Simulation summary

Within HSE06+SOC, n-type conduction in ferroelectric LiNbO₃ is found to have a maximum PF/τ at 300 K of 43 ×10¹⁰ W/(m K² s), a maximum PF/τ at 600 K of 73 ×10¹⁰ W/(m K² s) and a maximum PF/τ at 900 K of 81 ×10¹⁰ W/(m K² s). Within r2SCAN+U, YTi(PO4)2 (C2) is found to have a paramagnetic Curie–Weiss temperature of -0.38 K. ZnMnCr4Te8 (F-43m) was studied in r2SCAN+rVV10 shifted to the HSE06 gap, where its static index of refraction (electronic only) equals 3.45, its high-frequency dielectric constant ε∞ equals 11.9, its index of refraction n for 589 nm light equals 3.84, its direct-transition absorption onset at α = 1 × 10⁴ cm⁻¹ equals 1.31 eV, its calculated offset of the absorption onset above the band gap equals 0.97 eV and its direct-transition absorption onset at α = 10 × 10⁴ cm⁻¹ equals 1.54 eV. YMgPd₂In₄ (Amm2, #38) was studied in r2SCAN, where its average net Bader charge per Y atom equals 1.67 e, its average net Bader charge per Mg atom equals 1.52 e, its average net Bader charge per Pd atom equals -1.33 e and its average net Bader charge per In atom equals -0.13 e. Within r2SCAN, Ta₅NbRu₄ (C2/m, #12) is found to have a real relative permittivity (n² − k²) at 633 nm of 4.2 and a dielectric loss factor ε″ at 633 nm wavelength of 33. Asᵢ in CaAs₂O₆ (P3̄1m, #162) was studied in r2SCAN with HSE06 band edges, where its number of unpaired electrons in the +5 charge state equals 0.00, its number of unpaired electrons in the +3 charge state equals 0.00, its number of unpaired electrons in the +1 charge state equals 0.00, its number of unpaired electrons in the 0 charge state equals 1 and its number of unpaired electrons in the -1 charge state equals 0.00. Within r2SCAN, Zr₆Ge₂Si (P6̄2m, #189) is found to have a shear modulus G of 75.0 GPa, a Young's modulus E of 188 GPa, a Poisson's ratio ν of 0.26, a D_calc of 6.60 g cm⁻³, a bulk modulus B of 128 GPa and an elastic anisotropy index Aᵁ of 0.17. Within r2SCAN, Fe₁₀Co₃Si₁₁ (P3, #143) is found to have a bulk modulus B of 220 GPa. Ba_Cs in CsOH·2H₂O (Pca2₁, #29) (site 4a at 0.15 0.4 0.39) was studied in r2SCAN with HSE06 band edges (remark: further charges may be stable), where its ZPL energy for hole capture by the 0 charge state equals 5.20 eV, its relaxation energy E_rel (hole capture, initial charge 0) equals 4.15 eV, its mean phonon energy of the q → q + 1 hole-capture transition with q = 0 equals 134 meV and its classical barrier ΔEb for non-radiative hole capture in the 0 charge state equals 0.07 eV. Within r2SCAN, Sr₄Cu₃Mn₂O₄S₄ (Ibam, #72) is found to have a 11 component of the elastic stiffness tensor in Voigt notation of 201 GPa, a 12 component of the elastic stiffness tensor in Voigt notation of 63.5 GPa, a 13 component of the elastic stiffness tensor in Voigt notation of 59.2 GPa, a 22 component of the elastic stiffness tensor in Voigt notation of 200 GPa, a 23 component of the elastic stiffness tensor in Voigt notation of 59.2 GPa and a 33 component of the elastic stiffness tensor in Voigt notation of 108 GPa. Within r2SCAN with HSE06 band edges, Sn_Sr in SrSnS₃ (Pnma, #62) (in the growth that favours it most) (remark: further charges may be stable) is found to have a formation energy in the +2 charge state with the Fermi level at the valence band maximum of 0.56 eV, a formation energy in the +1 charge state with the Fermi level at the valence band maximum of 0.36 eV and a formation energy in the 0 charge state with the Fermi level at the valence band maximum of 0.27 eV. The (100) surface plane of MgCd₂S₃ (Cmc2₁, #36) (top layer CdS, then MgS) was studied in r2SCAN, where its mean in-plane tensile surface stress equals 0.1 N/m.